compound & symmetry & case & method & remark & result \\
\hline
Y$_{8}$CSe$_{4}$S$_{3}$ & R-3m & - & r2SCAN & - & daylight transmission at 10 nm thickness 67 %; hyperbolic bandwidth 0.00 eV; average interband ε₂ between 800 and 2500 nm 23 \\
ZrHf$_{2}$S$_{4}$Te$_{2}$ & C2/m & - & HSE06+D3 & - & a 14.84 Å; b-axis length 3.754 Å; lattice parameter c 8.879 Å; crystal density 5.856 g/cc; average nearest-neighbor distance 2.604 Å; lattice parameter β (conventional cell) 107.6 degrees \\
SnGa$_{2}$Ir$_{2}$RhY$_{3}$ & Amm2 & - & r2SCAN & - & average net Bader charge per Y atom 1.70 e; average net Bader charge per Rh atom -1.31 e; average net Bader charge per Ir atom -1.88 e; average net Bader charge per Ga atom -0.01 e; average net Bader charge per Sn atom 0.00 e \\
YbLiSb & Pnma & - & r2SCAN+rVV10 & - & volume per atom 23 Å³/atom \\
NiCu3 & R-3m & - & r2SCAN & - & ratio of absorption cross-section to particle volume for a small sphere suspended in water at wavelengths of 400 to 700 nm 21 μm²/μm³; ratio of absorption cross-section to particle volume for a small sphere suspended in water at wavelengths of 700 to 1350 nm 3.7 μm²/μm³ \\
CaBaS$_{2}$ & R-3m & - & r2SCAN+rVV10 & - & root-mean-square displacement of Ba along one axis at 0 K 0.039 Å; root-mean-square displacement of Ca along one axis at 0 K 0.052 Å; root-mean-square displacement of S along one axis at 0 K 0.054 Å \\
PbFe$_{3}$Ba$_{4}$O$_{12}$ & Im-3m & Sr$_{\mathrm{Ba}}$ center, 1/8 substitution & PBEsol & - & N(E) within ~0.4 eV of E$_{F}$ 0.260 states/eV per atom; total magnetic moment per cell 23.09 μ_B; maximum site-projected spin moment 2.914 μ_B \\
AuPdCa$_{3}$ & P2$_{1}$/c & - & r2SCAN & - & Pd 4d orbital occupancy per atom 9.7; centre of gravity of the occupied Pd 4d states with respect to the Fermi energy -2.97 eV; Au 5d orbital occupancy per atom 9.9; centre of gravity of the occupied Au 5d states with respect to the Fermi energy -4.83 eV \\
Pb$_{13}$O$_{10}$Br$_{6}$ & C2/c & - & HSE06 & - & computed band gap 2.9 eV \\
La$_{4}$K$_{5}$Si$_{4}$O$_{16}$F & I-4 & - & r2SCAN & - & principal component of the electric field gradient at the fluorine site -2.86 ×10²¹ V/m²; η$_{Q}$(F) 0.00 \\
ZnNi$_{4}$O$_{5}$ & Immm & - & HSEsol & not the ground state & computed band gap 3.1 eV \\
amorphous Si94Al6 oxynitride with 13% N & - & - & r2SCAN+rVV10 & a learned potential made the glass; this method failed its lab check; its conductivities tend to be low & vibrational thermal conductivity at 600 K in the Allen–Feldman model 1.21 W/m·K \\
zincospiroffite (Zn$_{2}$Te$_{3}$O$_{8}$) & - & Vac$_{\mathrm{Zn}}$ center & HSE06 & - & ε(2+/0) − E$_{v}$ 0.96 eV; E$_{c}$ − ε(2+/0) 3.79 eV; ε(0/2-) − E$_{v}$ 1.52 eV; E$_{c}$ − ε(0/2-) 3.23 eV \\
Zr$_{2}$SbP & P6$_{3}$/mmc & - & r2SCAN & - & relative change in cell parameter a (%) for a relative volume change of 1% 0.37; percentage lattice strain Δc/c at 1% volume dilatation 0.26 \\
RbVO2(IO3)2 & P-1 & - & r2SCAN & - & elastic shear modulus 14.9 GPa; Young modulus 37.2 GPa; transverse contraction ratio 0.25; crystal density 4.37 g/cc; K 22.2 GPa; universal anisotropy index A^U 1.3 \\
AgInGeS4 & No. 82 & temp. 300 K & r2SCAN+rVV10 & - & phononic part of the thermal conductivity 1.9 W/m·K; k$_{L}$ (no isotope scattering) 1.9 W/m·K; lattice thermal conductivity at a crystallite size of 100 nm 1.2 W/m·K; thermal diffusivity of the lattice 1.2 mm²/s; isochoric volumetric heat capacity 1.55 MJ/(m³ K); anharmonic linewidth/frequency (heat-capacity-weighted, %) 2.3 \\
BiCa$_{3}$N & P6$_{3}$/mmc & - & r2SCAN+rVV10 & - & closest Ca–N contact distance 2.34 Å; closest Ca–Bi contact distance 3.45 Å \\
BaAu2O4 & I41/a & Au vacancy & r2SCAN with HSE06 band edges & - & ZPL position for hole capture by a center of charge -1 1.60 eV; structural relaxation energy after a defect of charge -1 captures a hole 0.31 eV; mean phonon energy ħω for hole capture at q = -1 40 meV; lower bound to the Huang-Rhys S factor for hole capture at a centre in charge state -1 7.8; ΔE$_{b}$ (classical, nonradiative hole capture, q = -1) 1.34 eV; emission maximum assuming radiative hole capture by a center of charge -1 1.29 eV \\
ZnGaInO$_{4}$ & P2/m & N$_{\mathrm{O}}$-Vac$_{\mathrm{In}}$, chemically ordered alloy & HSE06 & N_O–v_In(+2) may not be converged & ε(2+/+) − E$_{v}$ 2.21 eV; E$_{c}$ − ε(2+/+) 0.77 eV \\
Zn$_{3}$CdMgSe$_{5}$ & R3m & - & r2SCAN & - & crystal density 4.916 g/cc; average nearest-neighbor distance 2.491 Å; a 4.099 Å; lattice parameter c 50.68 Å; mean bond length between the Se site and its 4 nearest neighbours 2.520 Å \\
LiPb2SbTe4 & P2/m & - & r2SCAN+rVV10 & - & distance to the convex hull 34 meV atom⁻¹; E$_{coh}$ 3.05 eV atom⁻¹; crystal density 7.07 g/cc; SOC-corrected formation energy -0.429 eV atom⁻¹ \\
Ga2Te5 & Cmc21 & Br on Te's site, site 4a at 0 0.14 0.57, in the growth that favours it most & r2SCAN+rVV10 with HSE06 band edges & - & defect formation energy at mid-gap 0.62 eV \\
Pt$_{2}$PdB & Cmcm & - & r2SCAN & - & ΔE$_{f}$ -0.2 eV atom⁻¹ \\
Ni2Ga2Sn & P-3m1 & - & PBEsol & - & N(E) within ~0.2 eV of E$_{F}$ 0.264 states/eV per atom \\